DFT results

r²SCAN predicts that MgRu$_2$As$_2$ [I4/mmm] has an interband contribution to ε$_2$ at 0.5 eV of 21, an interband contribution to ε$_2$ at 0.75 eV of 15, an interband contribution to ε$_2$ at 1 eV of 16, an interband contribution to ε$_2$ at 1.25 eV of 14, an interband contribution to ε$_2$ at 1.5 eV of 13 and an interband contribution to ε$_2$ at 2 eV of 12.
r²SCAN gives Sc$_4$Pt$_5$In [P4/mmm] a ρλ along the worst axis of 15.4 ×10⁻¹⁶ Ω m².